DFT (r2SCAN) predicts that ErZn5 (P63/mmc) has an energy above the hull (EAH) of 12 meV atom⁻¹, a total DOS at the Fermi energy of 0.25 per eV per atom, a bare linear specific-heat coefficient γ_b of 3.48 mJ/(mol K²) and a volumetric mass density of 8.36 g/cm^3.
DFT (r2SCAN) predicts that La2MgNi4As3 (P-4m2, #115) has an energy above the hull (EAH) of 91 meV atom⁻¹, a cohesive energy E_c of 4.49 eV/atom, a total DOS at the Fermi energy of 0.61 per eV per atom, a bare linear specific-heat coefficient γ_b of 14.3 mJ/(mol K²) and a volumetric mass density of 7.35 g/cm^3.
DFT (r2SCAN) gives NaCa2TcO5 (Immm, #71) an energy above the hull (EAH) of 75 meV atom⁻¹, a cohesive energy E_c of 5.23 eV/atom, a total DOS at the Fermi energy of 0.25 per eV per atom, a bare linear specific-heat coefficient γ_b of 5.40 mJ/(mol K²) and a volumetric mass density of 3.88 g/cm^3.
PBEsol+DMFT predicts that Ta8MnFeP2 (P4/m, #83) (2 + 2 superlattice) has an electronic specific heat coefficient of 37.86 mJ/(mol K²).
DFT (r2SCAN) predicts that Hf3PdCu2Al3 (P-62m, #189) has an energy above the hull (EAH) of 0.0 meV atom⁻¹, a cohesive energy E_c of 5.22 eV/atom, a total DOS at the Fermi energy of 0.36 per eV per atom, a bare linear specific-heat coefficient γ_b of 7.74 mJ/(mol K²), a volumetric mass density of 9.52 g/cm^3 and a formation enthalpy with spin-orbit coupling of -0.578 eV/atom.
PBEsol+DMFT predicts that Sc2NbZn (P4/mmm, #123) has an electronic specific heat coefficient of 9.184 mJ/(mol K²).
PET-OMAD-S (machine-learned potential) predicts that hcp Ir (P6_3/mmc, #194) has an entropy S at T = 298.15 K of 35.53 J/(mol K). Experiment gives Ir (cubic, Fm-3m) a standard entropy of 35 J/(mol K).
DFT (r2SCAN) predicts that PdSeO4 (C2/c, #15) has a vibrational contribution to the entropy at 50 K of 13.8 J/(mol K), a vibrational contribution to the entropy at 100 K of 38.4 J/(mol K), a vibrational contribution to the entropy at 200 K of 85.2 J/(mol K), a vibrational contribution to the entropy at 298 K of 124.8 J/(mol K), a vibrational contribution to the entropy at 600 K of 211.2 J/(mol K) and a vibrational contribution to the entropy at 1000 K of 283.2 J/(mol K).
PBEsol+DMFT gives TiNi5As (P4/mmm) an electronic specific heat coefficient of 9.387 mJ/(mol K²).
PET-MAD, harmonic, at constant volume, on a structure that the potential relaxed and DFT didn't predicts that AlMo3O6 (R-3, #148) has a harmonic phonon heat capacity at 298 K calculated with a machine-learned potential of 183 J/(mol K).
PBEsol+DMFT gives MnCoZrSi2 (I-4m2, #119) an electronic specific heat coefficient of 54.00 mJ/(mol K²).
PBEsol+DMFT gives a (101) slab of Mg3RhAg2 (about 9 Å thick (on the ordered crystal's own axes), with Zn for the outermost Ag) an electronic specific heat coefficient of 5.310 mJ/(mol K²).
DFT (r2SCAN) gives Hf3Ir5 (Cmmm, #65) an energy above the hull (EAH) of 15 meV atom⁻¹, a cohesive energy E_c of 7.78 eV/atom, a total DOS at the Fermi energy of 0.44 per eV per atom, a bare linear specific-heat coefficient γ_b of 8.24 mJ/(mol K²), a volumetric mass density of 18.98 g/cm^3 and a formation enthalpy with spin-orbit coupling of -0.935 eV/atom.
DFT (r2SCAN) gives Y2Sc4Ge3O2 (I4/mmm, #139) an energy above the hull (EAH) of 9 meV atom⁻¹, a cohesive energy E_c of 5.62 eV/atom, a total DOS at the Fermi energy of 0.47 per eV per atom, a bare linear specific-heat coefficient γ_b of 12.1 mJ/(mol K²) and a volumetric mass density of 4.87 g/cm^3.
r2SCAN+rVV10 predicts that C16H24AgKN4O12 (I4/m, #87) has a vibrational contribution to the entropy at 50 K of 93 J/(mol K), a vibrational contribution to the entropy at 100 K of 255 J/(mol K), a vibrational contribution to the entropy at 200 K of 516 J/(mol K), a vibrational contribution to the entropy at 298 K of 731 J/(mol K), a vibrational contribution to the entropy at 600 K of 1270 J/(mol K) and a vibrational contribution to the entropy at 1000 K of 1798 J/(mol K).
PBEsol+DMFT gives VPd6In (P4/mmm) (at 5 GPa) an electronic specific heat coefficient of 28.608 mJ/(mol K²).